r2SCAN run on orthorhombic Sr2Ni5Cu5 (Pmmm, orthorhombic) finished: bulk modulus K = 113 GPa
r2SCAN run on orthorhombic LaIn5 (Immm, orthorhombic) finished: bulk modulus K = 51 GPa
r2SCAN+U run on monoclinic MgNiFeGaO5 (Cm, monoclinic) finished: bulk modulus K = 105 GPa
r2SCAN run on LaY2Mg3RhIr2 (Amm2) finished: bulk modulus K = 90 GPa
r2SCAN run on triclinic Mg5Rh4Ga2 (P-1, triclinic) finished: bulk modulus K = 108 GPa
PBEsol run on hexagonal close-packed Li finished: bulk modulus K = 14 GPa; vs lab value: Li (phase not stated): bulk modulus 11.6 GPa (measurement temperature between 1 and 300 K)
r2SCAN run on rhombohedral ScZrMnCo3 (R3m, rhombohedral) finished: bulk modulus K = 132 GPa
r2SCAN run on tetragonal Ca2CuGa3Al4 (P-4m2, tetragonal) finished: bulk modulus K = 69 GPa
r2SCAN run on CuAl (Cmcm) finished: bulk modulus K = 128 GPa
r2SCAN+U run on triclinic CaFeV(P2O7)2 (P1, triclinic) finished: bulk modulus K = 64 GPa
r2SCAN run on tetragonal Ca3ZrZn4 (P4/mmm, tetragonal) finished: bulk modulus K = 49 GPa
r2SCAN+rVV10 run on monoclinic Y4PtAsTe2 (P2/m, monoclinic) finished: bulk modulus K = 70 GPa